Simulation summary

crystal & space group & theory & S_vib at 50 K [J/(mol K)] & S_vib at 100 K [J/(mol K)] & S_vib at 200 K [J/(mol K)] & S_vib at 298 K [J/(mol K)] & S_vib at 600 K [J/(mol K)] & S_vib at 1000 K [J/(mol K)] & experiment \\
\hline
K2AuSb & Cmcm & r2SCAN+rVV10 & 44.4 & 94.8 & 157.6 & 196.4 & 265.2 & 316.0 & - \\
Ca2Zn(BO3)2 & C2/m & r2SCAN & 11 & 48 & 130 & 198 & 348 & 475 & - \\
potassium manganese vanadium oxide K2MnV2O7 & P-421m & r2SCAN+U & 37 & 104 & 216 & 301 & 480 & 624 & - \\
defect chalcopyrite ZnGa2Se4 & I-4 & r2SCAN & 31.5 & 90.3 & 184.8 & 248.5 & 366.8 & 455.7 & - \\
bismuth telluride Bi8Te3 & R-3m & r2SCAN+rVV10 & 143 & 294 & 473 & 581 & 771 & 911 & - \\
alpha-disodium disulfide (Na2S2) & P-62m & r2SCAN & 12.0 & 43.6 & 96.0 & 132.0 & 198.8 & 249.2 & standard entropy = 25 cal/(mol K) (298 K) \\
strontium lanthanum vanadium oxide SrLa3V4O16 & P-4m2 & r2SCAN & 43 & 154 & 370 & 538 & 898 & 1188 & - \\
SrCaCu2F8 & I-4 & r2SCAN & 31 & 98 & 227 & 324 & 517 & 667 & - \\
NiCr2TiO6 & R3 & r2SCAN+U & 3 & 22 & 85 & 149 & 295 & 416 & - \\
CoSb2-type rhodium diphosphide (RhP2) & - & r2SCAN & 1.8 & 10.5 & 36.3 & 59.1 & 106.2 & 143.4 & - \\
thallium pentaphosphide (TlP5) & Pmc21 & r2SCAN & 37.2 & 75.6 & 138.6 & 186.6 & 283.2 & 357.6 & - \\
CsErSiS4 & P212121 & r2SCAN+rVV10 & 35.0 & 85.4 & 166.6 & 225.4 & 338.8 & 426.3 & - \\